DFT results

* AsCa2F3 (space group P222_1, no. 17): DFT-r2SCAN heat of formation -3.35 eV per atom
* AsLi3Pt2 (space group I4_1/amd, no. 141): DFT-r2SCAN distance between the nearest lithium and platinum atoms 2.58 Å, distance between the nearest platinum and arsenic atoms 2.58 Å, d_NN(Li–Li) 2.59 Å
* FePtSb2Ti2 (space group I-42d, no. 122), self-trapped electron polaron: DFT-r2SCAN (remark: no self-trapped carrier was found) self-trapping energy 0.00 eV
* CuFrLa2S4 (space group Cmcm, no. 63): r2SCAN+rVV10 m_e* along a 0.41 m_0, electron effective mass m_e* along the b direction 1.0 m_0, electron effective mass along c 1.8 m_0
* SrNbO2 (space group R-3m): DFT-PBEsol cell volume per atom 12.7 Å³ per atom
* CsYP2O7 (space group P21/c): DFT-HSE06 computed bandgap energy 6.94 eV
* NbWAl6 (space group P4/mmm): DFT-r2SCAN CIE L* 76, CIE 1976 a* coordinate 3, colour coordinate b* -5, chroma in the CIE L*a*b* colour space 5
* La3S6Sc (space group Pnnm, no. 58): DFT-r2SCAN root-mean-square displacement of lanthanum atoms along a at 298 K 0.087 Å, RMS atomic displacement (La, b axis, 298 K) 0.088 Å, root-mean-square displacement of lanthanum along the c axis at 298 K 0.074 Å, root-mean-square displacement of scandium atoms along a at 298 K 0.083 Å, RMS atomic displacement (Sc, b axis, 298 K) 0.090 Å, root-mean-square displacement of scandium along the c axis at 298 K 0.097 Å
* non-crystalline scandium-oxygen (40 at.% Sc and 60 at.% O), scandium-site titanium (Ti_Sc), mean over sites, Fermi level at the valence band's top, against ω-Ti and hcp Sc: DFT-r2SCAN (remark: the same calculation in HSE06 failed its lab check; a learned potential made the glass) E_form for charge state +1 -1.39 eV, E_form for charge state 0 1.77 eV, E_form for charge state -1 5.78 eV
* FrPd2Sb (space group Pmmn): r2SCAN+rVV10 unscreened intraband plasma energy 3.73 eV, smallest principal Drude plasma energy ħω_p 0.81 eV, lowest plasmon energy 14.30 eV, solar energy absorption of an opaque layer 55 %, width of the hyperbolic frequency range 1.59 eV
* Rb2Ni3NpS6 (space group Fmmm): DFT-r2SCAN cell volume per atom 23.6 Å³ per atom
* non-crystalline ZrAlOx (Zr:Al = 76:24): r2SCAN+rVV10 (remark: a learned potential made the glass) density 5.037 g/cm^3, Young's modulus E 133.440 GPa, average cation CN 6.083, average nearest-neighbor bond length 2.077 Å, formation energy per atom -3.556 eV per atom
* Mg2Sn6Zn3 (space group Cmcm, no. 63): DFT-r2SCAN magnetic moment per atom 0.00 μB per atom
* Mn0.5Cd0.5Se (space group P6_3mc, no. 186), random substitutional alloy: r2SCAN+rVV10 heat of formation -0.81 eV per atom
* amorphous hafnium oxide–crystalline Nb3HfN4 interface, with 2 O/nm² at the interface: DFT-r2SCAN (remark: a learned potential made the glass) metal work function after separation from the dielectric 4.954 eV, unrelaxed W_sep 3.870 J m-2
* orthorhombic Ru2Si3: DFT-r2SCAN density 6.93 g/cm^3, energy above the lowest-energy combination of other phases -20 meV/atom, E_coh per atom 5.94 eV per atom [measured: density = 6.96 g/cm³ (orthorhombic, X-ray density)]